Calculated properties

Compound & Symmetry & System & Functional & Density of states within about 0.4 eV of the Fermi level [states/eV per atom] \\
\hline
strontium iridium tin antimonide Sr$_{2}$Ir$_{4}$SnSb$_{3}$ & C222 & Cd$_\text{Sb}$ defect (5-fold site), 1 out of 9 & DFT (LDA) & 0.548 \\